Calculated properties

At the DFT-r2SCAN level, V2MnPd9 [P4/mmm, no. 123] shows a largest spin moment within a sphere of 4.25 μB. At the DFT-r2SCAN level, KOs(PO4)2 [R-3, no. 148] shows a largest spin moment within a sphere of 1.34 μB.